Simulation summary

MgFeRhO4 (space group P4122) by r2SCAN+U -> E_above_hull 6 meV atom⁻¹, crystallographic density D<sub>x</sub> 5.36 g/cm^3
cesium hexafluorogermanate (space group Fm-3m) by r2SCAN -> E_above_hull 0.0 meV atom⁻¹, atomisation energy per atom 4.19 eV atom⁻¹, crystallographic density D<sub>x</sub> 4.15 g/cm^3; vs lab value: density 4.1 g/cm³ (I1_1)
potassium hexafluororhenate(IV) (space group P-3m1) by r2SCAN -> E_above_hull 0.0 meV atom⁻¹, atomisation energy per atom 4.39 eV atom⁻¹, crystallographic density D<sub>x</sub> 4.69 g/cm^3, formation energy per atom including spin-orbit coupling -2.768 eV atom⁻¹
CsMgFe2Cl8 (space group P-1) by r2SCAN+U+rVV10 -> E_above_hull 79 meV atom⁻¹, crystallographic density D<sub>x</sub> 2.78 g/cm^3
VMnO<sub>3</sub> (space group Cmcm) by r2SCAN+U -> E_above_hull 8 meV atom⁻¹, crystallographic density D<sub>x</sub> 3.45 g/cm^3
LiNbO3-type ZnPbO<sub>3</sub> by r2SCAN -> E_above_hull 12 meV atom⁻¹, atomisation energy per atom 3.78 eV atom⁻¹, crystallographic density D<sub>x</sub> 8.72 g/cm^3, formation energy per atom including spin-orbit coupling -1.171 eV atom⁻¹
C<sub>15</sub>H<sub>10</sub>O<sub>3</sub> (space group Cc) by r2SCAN+rVV10 -> E_above_hull 215 meV atom⁻¹, atomisation energy per atom 5.44 eV atom⁻¹, crystallographic density D<sub>x</sub> 1.50 g/cm^3
ScAg<sub>3</sub>F<sub>6</sub> (space group P6<sub>3</sub>22) by r2SCAN -> E_above_hull 45 meV atom⁻¹, atomisation energy per atom 4.15 eV atom⁻¹, crystallographic density D<sub>x</sub> 5.25 g/cm^3
TiSrSi<sub>3</sub>O<sub>9</sub> (space group P-6c2) by r2SCAN -> E_above_hull 8 meV atom⁻¹, atomisation energy per atom 6.47 eV atom⁻¹, crystallographic density D<sub>x</sub> 3.35 g/cm^3
MgSr<sub>2</sub>P<sub>2</sub> (space group Cmc2<sub>1</sub>) by r2SCAN+rVV10 -> E_above_hull 0.0 meV atom⁻¹, atomisation energy per atom 3.80 eV atom⁻¹, crystallographic density D<sub>x</sub> 3.26 g/cm^3
β-lithium orthotantalate by r2SCAN -> E_above_hull 0.0 meV atom⁻¹, atomisation energy per atom 5.72 eV atom⁻¹, crystallographic density D<sub>x</sub> 5.93 g/cm^3, formation energy per atom including spin-orbit coupling -2.709 eV atom⁻¹
Eu2(HPO3)3 (space group P-1) by r2SCAN -> E_above_hull 61 meV atom⁻¹, atomisation energy per atom 5.04 eV atom⁻¹, crystallographic density D<sub>x</sub> 4.03 g/cm^3
MoAl<sub>2</sub>O<sub>6</sub> (space group P4<sub>2</sub>/mnm) by r2SCAN -> E_above_hull 60 meV atom⁻¹, atomisation energy per atom 6.03 eV atom⁻¹, crystallographic density D<sub>x</sub> 4.73 g/cm^3
C11H7ClO3 (space group P-1) by r2SCAN+rVV10 -> E_above_hull 288 meV atom⁻¹, atomisation energy per atom 5.28 eV atom⁻¹, crystallographic density D<sub>x</sub> 1.68 g/cm^3
RhPS (space group Pca2<sub>1</sub>) by r2SCAN -> E_above_hull 0.0 meV atom⁻¹, atomisation energy per atom 4.80 eV atom⁻¹, crystallographic density D<sub>x</sub> 6.06 g/cm^3; vs lab value: RhPS (pyrite type): density 6.14 g/cm³ (298 K, X-ray density)
VF3·3H2O (space group R3m) by r2SCAN+U+rVV10 -> E_above_hull 0.0 meV atom⁻¹, crystallographic density D<sub>x</sub> 2.31 g/cm^3